The (100) surface of MgHf3N4 (space group I4/mmm) was studied in r²SCAN (remark: on (100), C next to Hf, H to Hf and N), where its r2SCAN activation energy for dissociation of adsorbed CH4 equals 1.20 eV, its r2SCAN E_act for surface dissociation of CH4 (gas-phase initial state) equals 1.078 eV and its transition-state (TS) energy for CH4 splitting at the r2SCAN level equals 1.08 eV.